{"compound": "Cl6CsHgNi", "space_group": "C2", "method": "r²SCAN+U+rVV10", "energy above the hull (EAH) [meV/atom]": 130, "volumetric mass density [g cm⁻³]": 3.59, "ΔEf with SOC [eV atom⁻¹]": -1.029}
{"compound": "GeMg2P4Sn", "space_group": "I-4", "method": "r2SCAN", "volume [Å³/atom]": 23.5}
{"compound": "Cs2La2S3Te", "space_group": "P3m1", "method": "r²SCAN+rVV10", "me* (∥ ab) [m_e]": 0.61, "electron effective mass along the c axis [m_e]": 0.69}
{"compound": "Au2InSb(11-20) surface", "space_group": "R-3m", "system": "d_slab = 10.4 Å", "method": "optB88-vdW", "remark": "doubtful: it includes the strain energy of another functional's geometry", "E_surf [J m⁻²]": 0.75}